Simulation summary

compound, space group, functional, result
Co3B, "Cmcm, no. 63", DFT-r2SCAN, 3d-projected electron count per Co site in the occupied bands 7.8; centre of gravity of the occupied Co 3d states with respect to the Fermi energy -2.78 eV; 2p-projected electron count per B site in the occupied bands 2.8; centre of gravity of the occupied B 2p states with respect to the Fermi energy -5.05 eV
InZn11Pd, "C2/m, no. 12", DFT-r2SCAN, 4d-projected electron count per Pd site in the occupied bands 9.6; centre of gravity of the occupied Pd 4d states with respect to the Fermi energy -3.76 eV; 3d-projected electron count per Zn site in the occupied bands 10; centre of gravity of the occupied Zn 3d states with respect to the Fermi energy -7.91 eV; 5s-projected electron count per In site in the occupied bands 1.7; centre of gravity of the occupied In 5s states with respect to the Fermi energy -5.07 eV
BiTbTl2Se4, "P2/m, no. 10", r²SCAN+rVV10, 6p-projected electron count per Bi site in the occupied bands 2.2; 4p-projected electron count per Se site in the occupied bands 4.6; band center ε_4p − E_VBM of occupied Se states -2.54 eV
AgN2O6, "P2_1/c, no. 14", r²SCAN+rVV10, 4d-projected electron count per Ag site in the occupied bands 9.5; band center ε_4d − E_VBM of occupied Ag states -3.10 eV; 2p-projected electron count per N site in the occupied bands 1.8; band center ε_2p − E_VBM of occupied N states -8.53 eV; 2p-projected electron count per O site in the occupied bands 4.4; band center ε_2p − E_VBM of occupied O states -4.10 eV
Pd5Zr, "C2/m, no. 12", DFT-r2SCAN, 4d-projected electron count per Zr site in the occupied bands 2.7; centre of gravity of the occupied Zr 4d states with respect to the Fermi energy -3.17 eV; 4d-projected electron count per Pd site in the occupied bands 9.3; centre of gravity of the occupied Pd 4d states with respect to the Fermi energy -2.89 eV
Zn4Ca3P2, "P-62m, no. 189", DFT-r2SCAN, 3d-projected electron count per Zn site in the occupied bands 10; centre of gravity of the occupied Zn 3d states with respect to the Fermi energy -7.63 eV; 3p-projected electron count per P site in the occupied bands 4.8; centre of gravity of the occupied P 3p states with respect to the Fermi energy -3.09 eV
Ru2CaGeP, "I4mm, no. 107", DFT-r2SCAN, 4d-projected electron count per Ru site in the occupied bands 7.6; centre of gravity of the occupied Ru 4d states with respect to the Fermi energy -2.52 eV; 4s-projected electron count per Ge site in the occupied bands 1.4; centre of gravity of the occupied Ge 4s states with respect to the Fermi energy -9.05 eV; 4p-projected electron count per Ge site in the occupied bands 2.9; centre of gravity of the occupied Ge 4p states with respect to the Fermi energy -3.58 eV
Al2EuTe4, "P4/nbm, no. 125", r²SCAN+rVV10, 5d-projected electron count per Eu site in the occupied bands 1.3; 4f-projected electron count per Eu site in the occupied bands 7.0; band center ε_4f − E_VBM of occupied Eu states -0.08 eV; 3p-projected electron count per Al site in the occupied bands 1.8; 5s-projected electron count per Te site in the occupied bands 1.7; band center ε_5s − E_VBM of occupied Te states -11.86 eV
Hf5Mg, "P-62m, no. 189", DFT-r2SCAN, 5d-projected electron count per Hf site in the occupied bands 3.1; centre of gravity of the occupied Hf 5d states with respect to the Fermi energy -1.41 eV
ScLa3Se6, "Pnnm, no. 58", r²SCAN+rVV10, 5d-projected electron count per La site in the occupied bands 1.8; 4f-projected electron count per La site in the occupied bands 0.2; band center ε_4f − E_VBM of occupied La states -1.71 eV; 3d-projected electron count per Sc site in the occupied bands 1.6; 4p-projected electron count per Se site in the occupied bands 4.7; band center ε_4p − E_VBM of occupied Se states -2.34 eV
ScNiPdAl, F-43m, DFT-r2SCAN, 3d-projected electron count per Sc site in the occupied bands 1.9; centre of gravity of the occupied Sc 3d states with respect to the Fermi energy -2.64 eV; 3d-projected electron count per Ni site in the occupied bands 8.9; centre of gravity of the occupied Ni 3d states with respect to the Fermi energy -1.89 eV; 4d-projected electron count per Pd site in the occupied bands 9.3; centre of gravity of the occupied Pd 4d states with respect to the Fermi energy -3.99 eV
Al6Cu3Sr2, "P-62m, no. 189", DFT-r2SCAN, 3d-projected electron count per Cu site in the occupied bands 9.7; centre of gravity of the occupied Cu 3d states with respect to the Fermi energy -3.35 eV; 3p-projected electron count per Al site in the occupied bands 2.4; centre of gravity of the occupied Al 3p states with respect to the Fermi energy -2.76 eV
Al4Ga3MgLa2, "P-4m2, no. 115", DFT-r2SCAN, 4p-projected electron count per Ga site in the occupied bands 2.4; centre of gravity of the occupied Ga 4p states with respect to the Fermi energy -3.36 eV; 3p-projected electron count per Al site in the occupied bands 2.1; centre of gravity of the occupied Al 3p states with respect to the Fermi energy -3.42 eV
C7H6O2S5, "P2_1, no. 4", r²SCAN+rVV10, 2p-projected electron count per C site in the occupied bands 2.5; band center ε_2p − E_VBM of occupied C states -6.17 eV; 1s-projected electron count per H site in the occupied bands 0.6; band center ε_1s − E_VBM of occupied H states -5.98 eV; 2p-projected electron count per O site in the occupied bands 4.2; band center ε_2p − E_VBM of occupied O states -4.71 eV
Hf6Fe5Ni, Immm, DFT-r2SCAN, 5d-projected electron count per Hf site in the occupied bands 3.1; centre of gravity of the occupied Hf 5d states with respect to the Fermi energy -2.52 eV; 3d-projected electron count per Fe site in the occupied bands 6.9; centre of gravity of the occupied Fe 3d states with respect to the Fermi energy -1.74 eV; 3d-projected electron count per Ni site in the occupied bands 8.7; centre of gravity of the occupied Ni 3d states with respect to the Fermi energy -2.70 eV
ZnSrBaS3, "Pnma, no. 62", r²SCAN+rVV10, 5p-projected electron count per Ba site in the occupied bands 6.0; band center ε_5p − E_VBM of occupied Ba states -11.96 eV; 3d-projected electron count per Zn site in the occupied bands 10; band center ε_3d − E_VBM of occupied Zn states -6.04 eV; 3p-projected electron count per S site in the occupied bands 5.4; band center ε_3p − E_VBM of occupied S states -1.58 eV